As3In5P2 (Imm2, no. 44) / GFN1-xTB (tight binding) / unit cell volume: 548.2 Å³ / number of formula units Z: 2 / volume per atom: 27.41 Å³
BaGa2SnSe6 (P1) / GGA-PBEsol / unit cell volume: 543.6 Å³ / number of formula units Z: 2
Co2GaTi (Fm-3m, no. 225) / r²SCAN / cell volume (16 atoms): 194.6 Å³
ordered CsYMg0.5Zn0.5Se3 (Amm2, no. 38) / GGA-PBEsol / cell volume V: 716.5 Å³ / number of atoms in the cell: 24 / volume per atom: 29.85 Å³